HSE06 + SOC gives electrons in LiYW2O8 in P2/c (remark: The electrons are so heavy that they may hop rather than move in bands, which the calculation assumes) a S at carrier concentration 1e+18 cm⁻³ and T = 900 K of -806 μV/K, a S at carrier concentration 1e+19 cm⁻³ and T = 900 K of -608 μV/K, a S at carrier concentration 1e+20 cm⁻³ and T = 900 K of -409 μV/K and a S at carrier concentration 1e+21 cm⁻³ and T = 900 K of -210 μV/K.